Crystal	Symmetry	Functional	Result
BaZn5Ga7	Imm2	DFT-r2SCAN	average QTAIM charge of Ba 1.16 e; average QTAIM charge of Zn -0.03 e; average QTAIM charge of Ga -0.14 e
Tl3Bi2NpTe6	C2/m	r2SCAN+rVV10	average QTAIM charge of Tl 0.46 e; average QTAIM charge of Bi 0.84 e; average QTAIM charge of Np 1.65 e; average QTAIM charge of Te -0.79 e
CaCu2AlSi	Imm2	DFT-r2SCAN	average QTAIM charge of Ca 1.38 e; average QTAIM charge of Cu -0.74 e; average QTAIM charge of Al 1.47 e; average QTAIM charge of Si -1.37 e
YPd5Si	P4/mmm	DFT-r2SCAN	average QTAIM charge of Y 1.73 e; average QTAIM charge of Pd -0.53 e; average QTAIM charge of Si 0.93 e
Rb4PoO	Cmcm	r2SCAN+rVV10	average QTAIM charge of Rb 0.74 e; average QTAIM charge of Po -1.46 e; average QTAIM charge of O -1.49 e
Sr11P10	I4/mmm	r2SCAN+rVV10	average QTAIM charge of Sr 1.38 e; average QTAIM charge of P -1.52 e
Rb4NaPu3O8	C2/m	r2SCAN+U	average QTAIM charge of Rb 0.81 e; average QTAIM charge of Na 0.87 e; average QTAIM charge of Pu 2.23 e; average QTAIM charge of O -1.35 e
Ti3VMn2	P4/mmm	DFT-r2SCAN	average QTAIM charge of Ti 0.93 e; average QTAIM charge of V -0.62 e; average QTAIM charge of Mn -1.09 e
CoHC5O4	C2/m	DFT-r2SCAN	average QTAIM charge of Co 1.49 e; average QTAIM charge of H 0.11 e; average QTAIM charge of C 0.69 e; average QTAIM charge of O -1.26 e
Mg3Ag2Zn2Ga4	P-3m1	DFT-r2SCAN	average QTAIM charge of Mg 1.57 e; average QTAIM charge of Ag -0.93 e; average QTAIM charge of Zn -0.65 e; average QTAIM charge of Ga -0.38 e
Ba5Ga2Ge7	C2/m	DFT-r2SCAN	average QTAIM charge of Ba 1.22 e; average QTAIM charge of Ga -0.16 e; average QTAIM charge of Ge -0.83 e
I-Cu2WS4	I-42m	r2SCAN+rVV10	average QTAIM charge of Cu 0.52 e; average QTAIM charge of W 1.66 e; average QTAIM charge of S -0.68 e
KPb2AcCl8	Pmmm	r2SCAN+rVV10	average QTAIM charge of K 0.86 e; average QTAIM charge of Pb 1.38 e; average QTAIM charge of Ac 2.28 e; average QTAIM charge of Cl -0.74 e
Sc3NiAu2Zn3	P-62m	DFT-r2SCAN	average QTAIM charge of Sc 1.63 e; average QTAIM charge of Ni -0.98 e; average QTAIM charge of Au -1.73 e; average QTAIM charge of Zn -0.15 e
C26H31NO3	P1	r2SCAN+rVV10	average QTAIM charge of C 0.15 e; average QTAIM charge of H 0.04 e; average QTAIM charge of O -1.21 e; average QTAIM charge of N -1.27 e
MnSn2O2Br2	C2/m	r2SCAN+U+rVV10	average QTAIM charge of Mn 1.41 e; average QTAIM charge of Sn 1.35 e; average QTAIM charge of O -1.35 e; average QTAIM charge of Br -0.71 e